{"formula": "Ta2Fe3Pt", "sg": "P6_3/mmc", "xc": "r²SCAN", "net magnetization [μB/atom]": 0.00}
{"formula": "ZnSiSb2", "sg": "I-42d", "xc": "PET-OMAD-S (machine-learned potential)", "stiffness matrix element C44 [GPa]": 40.07, "Poisson's ratio (Hill)": 0.254, "polycrystalline longitudinal elastic wave velocity v_l [km s⁻¹]": 4.228, "v_t (polycrystal) [km s⁻¹]": 2.428, "elastic Debye temperature θ_D [K]": 267.4}
{"formula": "W2CoP3", "sg": "C2/m", "xc": "r²SCAN", "enthalpy of formation [eV/atom]": -0.40}
{"formula": "Cu2Co3PdSe8", "sg": "R3m", "xc": "r²SCAN", "wavelength at the reflectance minimum [nm]": 700, "reflectance at the dip [%]": 47}
{"formula": "CdGa4P4S", "sg": "R3m", "xc": "r²SCAN", "remark": "signs depend on the cell's orientation", "piezoelectric modulus d15 [pC/N]": -0.7, "piezoelectric modulus d22 [pC/N]": 0.5, "piezoelectric modulus d31 [pC/N]": 0.0, "piezoelectric modulus d33 [pC/N]": 0.0}
{"formula": "Li3B7O12", "sg": "P-1", "xc": "r²SCAN", "distance to the convex hull [meV atom⁻¹]": 0.0, "cohesive energy [eV/atom]": 6.33, "volumetric mass density [g/cc]": 2.32}
{"formula": "Sr2Pd4Zn3Ga", "sg": "P-4m2", "xc": "r²SCAN", "elastic stiffness C11 [GPa]": 116, "elastic stiffness C12 [GPa]": 51.0, "elastic stiffness C13 [GPa]": 77.3, "elastic stiffness C33 [GPa]": 113, "elastic stiffness C44 [GPa]": 26.3, "elastic stiffness C66 [GPa]": 13.3}
{"formula": "YSc4Mg5", "sg": "P4/mmm", "xc": "r²SCAN", "Fermi-level density of states [per eV per atom]": 0.90}
{"formula": "WRh2Cu", "sg": "I4/mmm", "xc": "PBEsol", "volume [Å3/atom]": 13.5}
{"formula": "Ge2Ga2S5", "sg": "P-3m1", "case": "-1.2% equibiaxial strain in (0001)", "xc": "rev-vdW-DF2", "average DOS within approximately ±0.2 eV of the Fermi level [states/eV per atom]": 0.123, "ΔE vs. the undeformed cell [meV atom⁻¹]": 2.380, "average in-plane stress (σ_xx + σ_yy)/2 (tensile > 0) [GPa]": -1.657}
{"formula": "AuCu3Li4", "sg": "P4/mmm", "xc": "r²SCAN", "volume [Å3/atom]": 13.2}
{"formula": "(NH3OH)Cl", "sg": "P21/c", "xc": "r2SCAN+rVV10", "m*_DOS (electrons) [m_0]": 1.2, "effective density of states in the conduction band at 300 K [cm⁻³]": 3.1e+19, "gap to the next-higher conduction band [eV]": 0.27, "effective mass of holes [m_0]": 2.9, "hole DOS mass m_dh [m_0]": 4.5, "N_v at 300 K [cm⁻³]": 2.4e+20}
{"formula": "SrCa2Au2", "sg": "P4/mbm", "xc": "r²SCAN", "reflectivity (450 nm) [%]": 55, "reflectivity (550 nm) [%]": 66, "reflectivity (633 nm) [%]": 71, "reflectivity (650 nm) [%]": 71}
{"formula": "InSbSe3", "sg": "P21/m", "case": "(001) surface", "xc": "r2SCAN+rVV10", "γ_surf [J/m^2]": 0.15}
{"formula": "Cu2SnSe2S", "sg": "Cmc21", "case": "at 300 K", "xc": "r²SCAN", "lattice thermal conductivity [W/mK]": 5.6, "phonon thermal conductivity of the isotopically pure crystal [W/mK]": 5.6, "phonon thermal conductivity κ_ph in grains of size 100 nm [W/mK]": 2.2, "lattice thermal diffusivity α_L [mm²/s]": 3.1, "isochoric heat capacity per unit volume [MJ/(m³ K)]": 1.77, "heat-capacity-weighted relative anharmonic linewidth (% of phonon frequency)": 3.5}
{"formula": "Ag9GaSe6", "sg": "P213", "xc": "r²SCAN", "enthalpy of formation [eV/atom]": -0.24, "lab value": "Ag9GaSe6 (phase not stated): formation enthalpy -0.2676 eV/atom (298 K, EMF)"}
{"formula": "Sr3S2Se", "sg": "P-3m1", "case": "lattice parameters set to Ba3S2Se values", "xc": "HSE06", "computed smallest direct gap [eV]": 3.397}
{"formula": "TiNb4S9", "sg": "P6_3/mmc", "case": "(0001) face, slab: large", "xc": "learned potential, on a structure that it relaxed and DFT didn't", "H adsorption energy from a machine-learned potential (geometry optimized with that potential, not DFT) [eV]": -0.27, "N adsorption energy from a machine-learned potential (geometry optimized with that potential, not DFT) [eV]": -0.23, "hydrogen adsorption energy minus nitrogen adsorption energy from a machine-learning force field (MLFF), on an MLFF-optimised structure not optimised by DFT [eV]": -0.04}
{"formula": "TaPtAl", "sg": "F-43m", "xc": "r2SCAN with spin–orbit coupling", "remark": "The undoped crystal's own electrons and holes change the coefficient by 10 μV/K or more up to 10¹⁸ per cm³ at 600 K and up to 10¹⁹ at 900 K, and the second set's often at heavier doping and lower temperature too. Those values hang on the gap, and on giving electrons and holes the same relaxation time. HSE06 gives these bands a gap of 1.12 eV", "intrinsic carrier conc. (T = 600 K) [cm⁻³]": 8.2e+16, "intrinsic carrier conc. (T = 900 K) [cm⁻³]": 1.6e+18}
{"formula": "Ti2MnCoPt2Al2", "sg": "P-4m2", "xc": "r²SCAN", "computed E_g [eV]": 0.00}
{"formula": "Ag2PbInF8", "sg": "P-1", "xc": "r²SCAN", "modulus of the indium nuclear quadrupole coupling e²Qq/h [MHz]": 222, "highest nuclear quadrupole resonance frequency of indium [MHz]": 36.9}
{"formula": "InAl4P4As", "sg": "R3m", "case": "(11-20) face, 5.9 Å thin film", "xc": "r²SCAN", "E_vac − E_CBM [eV]": 4.90}
{"formula": "ThCoSi3", "sg": "I4mm", "xc": "r²SCAN", "Th-site V_zz [×10²¹ V/m²]": 6.72, "asymmetry parameter η of the Th EFG tensor": 0.00, "modulus of the thorium nuclear quadrupole coupling e²Qq/h [MHz]": 505, "highest nuclear quadrupole resonance frequency of thorium [MHz]": 152, "Co-site V_zz [×10²¹ V/m²]": -1.08, "asymmetry parameter η of the Co EFG tensor": 0.00}
{"formula": "Nb7Ge3", "sg": "Pnma", "xc": "r²SCAN", "volumetric mass density [g/cc]": 8.35, "energy above the convex hull of competing phases [meV atom⁻¹]": -2, "cohesive energy [eV/atom]": 6.13, "electronic density of states at the Fermi level N(E_F) [per eV per atom]": 0.39}